DFT results

Q: What does r2SCAN meta-GGA give for KLiZnO2 (C2/m)?
A: The high-frequency relative permittivity is 3.19, the phonon contribution to the static permittivity is 6.29, the real part of the refractive index is 1.79, the birefringence is 0.072, the reflectance in the transparent region below the gap is 0.080 and the electronic polarizability is 6.41 Å³ per formula unit.

Q: What does HSE06 hybrid DFT give for NaFe(SeO4)2 (C2/m)?
A: The high-frequency relative permittivity is 3.09, the real part of the refractive index is 1.76, the birefringence is 0.123, the reflectance in the transparent region below the gap is 0.075 and the electronic polarizability is 15.7 Å³ per formula unit.

Task: estimate the HSE06 hybrid DFT result for LaInOSe$_{2}$ (P4/nmm, no. 129).
Answer: high-frequency relative permittivity 7.19, real part of the refractive index 2.68, birefringence 0.065, reflectance in the transparent region below the gap 0.209 and electronic polarizability 18.5 Å³ per formula unit

Q: What does HSE06 hybrid DFT give for SnSO$_{4}$ (Pnma, no. 62)?
A: The high-frequency relative permittivity is 3.29, the real part of the refractive index is 1.81, the birefringence is 0.065, the reflectance in the transparent region below the gap is 0.084 and the electronic polarizability is 8.56 Å³ per formula unit.

Q: What does r2SCAN meta-GGA give for Sc11Nb3O24 (P1)?
A: The high-frequency relative permittivity is 4.84, the phonon contribution to the static permittivity is 25.7, the real part of the refractive index is 2.20, the birefringence is 0.062, the reflectance in the transparent region below the gap is 0.141 and the electronic polarizability is 57.9 Å³ per formula unit.

Task: estimate the HSE06 hybrid DFT result for CaPdF4 (I4/mcm).
Answer: high-frequency relative permittivity 2.54, real part of the refractive index 1.59, birefringence 0.059, reflectance in the transparent region below the gap 0.053 and electronic polarizability 6.53 Å³ per formula unit

In the lab, Ca5(BO3)3F (Cm) shows a size of the birefringence of 0.053 (single crystal, at 589 nm).
Task: estimate the HSE06 hybrid DFT result for Ca$_{5}$(BO$_{3}$)$_{3}$F (Cm, no. 8).
Answer: high-frequency relative permittivity 2.67, real part of the refractive index 1.63, birefringence 0.051, reflectance in the transparent region below the gap 0.058 and electronic polarizability 19.3 Å³ per formula unit

Q: What does HSEsol give for CsErZnSe$_{3}$ (Cmcm, no. 63)?
A: The high-frequency relative permittivity is 4.98, the lowest optical phonon frequency at Γ is 34 cm^-1 and the top of the phonon spectrum at Γ with the LO–TO correction applied is 250 cm^-1.

Q: What does r2SCAN meta-GGA give for PrCd$_{3}$P$_{3}$ (P6$_{3}$/mmc, no. 194)?
A: The high-frequency relative permittivity is 12.1, the phonon contribution to the static permittivity is 16.2, the real part of the refractive index is 3.47, the birefringence is 0.137, the reflectance in the transparent region below the gap is 0.306 and the electronic polarizability is 31.7 Å³ per formula unit.

Q: What does r2SCAN meta-GGA give for Ba$_{2}$NdSbO$_{6}$ (R$\bar{3}$, no. 148)?
A: The high-frequency relative permittivity is 4.02, the phonon contribution to the static permittivity is 18.2, the real part of the refractive index is 2.00, the birefringence is 0.016, the reflectance in the transparent region below the gap is 0.112 and the electronic polarizability is 18.9 Å³ per formula unit.

When BaSi2B2O8 (Pnma) is measured, the refractive index is 1.649 (at 589 nm, least principal value).
Task: estimate the HSE06 hybrid DFT result for BaSi$_{2}$B$_{2}$O$_{8}$ (Pnma, no. 62).
Answer: high-frequency relative permittivity 2.67, real part of the refractive index 1.64, birefringence 0.013, reflectance in the transparent region below the gap 0.058 and electronic polarizability 13.0 Å³ per formula unit

Q: What does HSE06 hybrid DFT give for Ba$_{2}$YTaS$_{6}$ (Fm$\bar{3}$m, no. 225)?
A: The high-frequency relative permittivity is 7.39, the real part of the refractive index is 2.72, the birefringence is 0.000, the reflectance in the transparent region below the gap is 0.214 and the electronic polarizability is 41.5 Å³ per formula unit.

Q: What does r2SCAN meta-GGA give for La6ZnGe2S14 (P3)?
A: The high-frequency relative permittivity is 6.53, the phonon contribution to the static permittivity is 14.4, the real part of the refractive index is 2.56, the birefringence is 0.010, the reflectance in the transparent region below the gap is 0.191 and the electronic polarizability is 84.3 Å³ per formula unit.

Task: estimate the HSE06 hybrid DFT result for Y2TiSnO7 (Imma).
Answer: high-frequency relative permittivity 4.29, real part of the refractive index 2.07, birefringence 0.040, reflectance in the transparent region below the gap 0.121 and electronic polarizability 16.8 Å³ per formula unit

Task: estimate the r2SCAN meta-GGA result for Mg3SeS2 (Cc).
Answer: high-frequency relative permittivity 3.93, phonon contribution to the static permittivity 2.50, real part of the refractive index 1.98, birefringence 0.002, reflectance in the transparent region below the gap 0.109 and electronic polarizability 16.9 Å³ per formula unit

Task: estimate the HSE06 hybrid DFT result for CuCrO$_{4}$ (C2/c, no. 15).
Answer: high-frequency relative permittivity 3.87, real part of the refractive index 1.97, birefringence 0.309, reflectance in the transparent region below the gap 0.106 and electronic polarizability 10.2 Å³ per formula unit

Task: estimate the HSE06 hybrid DFT result for gammaII-Li$_{2}$MnSiO$_{4}$.
Answer: high-frequency relative permittivity 2.82, real part of the refractive index 1.68, birefringence 0.045, reflectance in the transparent region below the gap 0.064 and electronic polarizability 7.61 Å³ per formula unit

Q: What does HSE06 hybrid DFT give for BaCa$_{6}$V$_{4}$O$_{17}$ (R$\bar{3}$m, no. 166)?
A: The high-frequency relative permittivity is 3.40, the real part of the refractive index is 1.84, the birefringence is 0.015, the reflectance in the transparent region below the gap is 0.088 and the electronic polarizability is 42.0 Å³ per formula unit.

Task: estimate the r2SCAN meta-GGA result for Ba$_{3}$WO$_{6}$ (Fm$\bar{3}$m, no. 225) (remark: has imaginary modes).
Answer: high-frequency relative permittivity 4.19, real part of the refractive index 2.05, birefringence 0.000, reflectance in the transparent region below the gap 0.118, electronic polarizability 21.3 Å³ per formula unit and highest polar LO phonon frequency 722 cm^-1

Task: estimate the HSE06 hybrid DFT result for MgCdSe$_{2}$ (P3m1, no. 156).
Answer: high-frequency relative permittivity 5.03, real part of the refractive index 2.24, birefringence 0.010, reflectance in the transparent region below the gap 0.147 and electronic polarizability 14.9 Å³ per formula unit

Task: estimate the HSE06 hybrid DFT result for La$_{3}$NiGaS$_{7}$ (P6$_{3}$, no. 173).
Answer: high-frequency relative permittivity 6.29, real part of the refractive index 2.51, birefringence 0.032, reflectance in the transparent region below the gap 0.185 and electronic polarizability 41.6 Å³ per formula unit

Q: What does r2SCAN+rVV10 shifted to the HSE06 gap give for ZnInF$_{3}$ (Cmcm, no. 63)?
A: The high-frequency relative permittivity is 31.4, the static electronic birefringence is 7.427, the birefringence (λ = 589 nm) is 1.748, the direct optical absorption onset E$_{onset}$ at 1 μm⁻¹ is 0.61 eV and the theoretical absorption threshold measured from the band-gap energy is 0.01 eV.

Q: What does B3LYP give for TmFeO$_{3}$ (Pnma, no. 62)?
A: The high-frequency relative permittivity is 5.25.

Q: What does r2SCAN and r2SCAN+rVV10 give for RbPrS2 (R-3m)?
A: The high-frequency relative permittivity is 4.54, the phonon contribution to the static permittivity is 7.47, the real part of the refractive index is 2.13, the birefringence is 0.257, the reflectance in the transparent region below the gap is 0.130 and the electronic polarizability is 15.3 Å³ per formula unit.

Task: estimate the HSE06 hybrid DFT result for Ho2SiO4Se (Pbcm).
Answer: high-frequency relative permittivity 4.60, real part of the refractive index 2.14, birefringence 0.023, reflectance in the transparent region below the gap 0.132 and electronic polarizability 14.4 Å³ per formula unit

In the lab, AlN (P63mc) shows an electronic permittivity of 4.6.
Task: estimate the revPBE+D3 result for wurtzite AlN (P63mc).
Answer: high-frequency relative permittivity 4.48

Task: estimate the HSE06 hybrid DFT result for Ba$_{2}$BiRuO$_{6}$ (Fm$\bar{3}$m, no. 225).
Answer: high-frequency relative permittivity 6.92, real part of the refractive index 2.63, birefringence 0.000, reflectance in the transparent region below the gap 0.202 and electronic polarizability 24.2 Å³ per formula unit

Task: estimate the r2SCAN and r2SCAN+rVV10 result for Mg2TeSe (Cm).
Answer: high-frequency relative permittivity 4.67, phonon contribution to the static permittivity 2.38, real part of the refractive index 2.16, birefringence 0.003, reflectance in the transparent region below the gap 0.135 and electronic polarizability 15.5 Å³ per formula unit

Task: estimate the r2SCAN+U with independent particles and HSE06's gap result for ZnCr$_{2}$O$_{4}$ (Fd$\bar{3}$m, no. 227) (cell and ions relaxed in r2SCAN+U).
Answer: high-frequency relative permittivity 4.26

Q: What does HSE06 hybrid DFT give for Ca2AlTaN4 (I-4)?
A: The high-frequency relative permittivity is 4.85, the lowest optical phonon frequency at Γ is 145 cm^-1 and the top of the phonon spectrum at Γ with the LO–TO correction applied is 876 cm^-1.

Task: estimate the r2SCAN and r2SCAN+rVV10 result for Ba$_{2}$InSbS$_{5}$ (Cmc2$_{1}$, no. 36) (remark: has imaginary modes).
Answer: high-frequency relative permittivity 6.46, real part of the refractive index 2.54, birefringence 0.297, reflectance in the transparent region below the gap 0.189, electronic polarizability 37.1 Å³ per formula unit and highest polar LO phonon frequency 344 cm^-1

Task: estimate the r2SCAN meta-GGA result for K$_{2}$ZnSb(SH)S$_{3}$ (P$\bar{1}$, no. 2).
Answer: high-frequency relative permittivity 4.14, phonon contribution to the static permittivity 4.04, real part of the refractive index 2.03, birefringence 0.244, reflectance in the transparent region below the gap 0.116 and electronic polarizability 27.2 Å³ per formula unit